Compound; Space group; Functional; Energy above the convex hull [meV per atom]; Atomization energy per atom [eV per atom]; Density of states at the Fermi level [per eV per atom]; γ_bare [mJ/(mol K²)]; ρ [g/cm³]; Energy of formation including the spin-orbit interaction [eV per atom]
AgAl₂Au₂MgY₃; No. 38; DFT (r2SCAN); 13; 4.13; 0.55; 11.61; 7.25; -0.710
Ga₃Ge₂PtY₃; No. 189; DFT (r2SCAN); 12; 4.72; 0.38; 8.01; 7.59; -0.904